Task: estimate the r2SCAN+U result for wurtzite CoO in #186.
Answer: root-mean-square displacement of Co along one axis at 298 K 0.091 angstrom and root-mean-square displacement of O along one axis at 298 K 0.091 angstrom